DFT results

According to r²SCAN+rVV10 shifted to the HSE06 gap, CsLiCeSe3 (P21/m) has a refractive index at long wavelengths of 2.34, an electronic permittivity of 5.46, a refractive index at 589 nm of 2.97, a birefringence at long wavelengths of 0.267, a birefringence at 589 nm of 0.844 and an onset of direct absorption at 1 per μm of 2.08 eV.
According to r²SCAN+U shifted to the HSE06 gap, K2Fe3(P2O7)2·2H2O (No. 14) has a refractive index at long wavelengths of 1.62, an electronic permittivity of 2.61, a refractive index at 589 nm of 1.63, a birefringence at long wavelengths of 0.013, a birefringence at 589 nm of 0.013 and a Abbe number of 62.
According to r²SCAN shifted to the HSE06 gap, Mg3Al14O24 (Cm) has a refractive index at long wavelengths of 1.67, an electronic permittivity of 2.80, a refractive index at 589 nm of 1.69, a birefringence at long wavelengths of 0.007, a birefringence at 589 nm of 0.007 and a Abbe number of 81.
According to r²SCAN+rVV10 shifted to the HSE06 gap, C14H20FNOS (P21) has a refractive index at long wavelengths of 1.67, an electronic permittivity of 2.80, a refractive index at 589 nm of 1.70, a birefringence at long wavelengths of 0.087, a birefringence at 589 nm of 0.096 and a Abbe number of 38.
According to r²SCAN shifted to the HSE06 gap, FrCaAlF6 (No. 74) has a refractive index at long wavelengths of 1.46, an electronic permittivity of 2.12, a refractive index at 589 nm of 1.46, a birefringence at long wavelengths of 0.004, a birefringence at 589 nm of 0.004 and a Abbe number of 100.
At the r²SCAN+rVV10 shifted to the HSE06 gap level, Rb2Na3CuAs2 (No. 194) shows a refractive index at long wavelengths of 2.54, an electronic permittivity of 6.47, a refractive index at 589 nm of 3.28, a birefringence at long wavelengths of 0.443, a birefringence at 589 nm of 1.555 and an onset of direct absorption at 1 per μm of 1.48 eV.
At the r²SCAN+rVV10 shifted to the HSE06 gap level, CsCl-type RbBr (Pm-3m) shows a refractive index at long wavelengths of 1.70, an electronic permittivity of 2.91, a refractive index at 589 nm of 1.73, a Abbe number of 39, an onset of direct absorption at 1 per μm of 5.58 eV and a theoretical onset above band gap of 0.18 eV. In the lab, RbBr (Fm-3m) shows an electronic permittivity of 2.33. In the lab, RbBr (rocksalt, Fm-3m) shows a refractive index of 1.55 (single crystal).
According to r²SCAN+rVV10 shifted to the HSE06 gap, KPaS3 (No. 148) has a refractive index at long wavelengths of 2.26, an electronic permittivity of 5.13, a refractive index at 589 nm of 2.44, a birefringence at long wavelengths of 0.193, a birefringence at 589 nm of 0.279 and a Abbe number of 7.8.